Simulation summary

Hf2TaNi9 [P4/mmm]; r2SCAN meta-GGA; Hf 5d contribution to N(EF) in states per eV per Hf atom 0.44; Ta 5d contribution to N(EF) in states per eV per Ta atom 2.37; Ni 3d contribution to N(EF) in states per eV per Ni atom 0.52